{"compound": "Ra2P2S6", "space_group": "P-1", "method": "r²SCAN+rVV10", "unit cell volume [Å³]": 260.3, "number of formula units Z": 1}
{"compound": "monoclinic Cu2GeS2Se2Zn", "space_group": "C2, no. 5", "method": "SevenNet-l3i5 (machine-learned potential)", "unit cell volume [Å³]": 331.5, "number of formula units Z": 2, "volume per atom [Å³]": 20.72}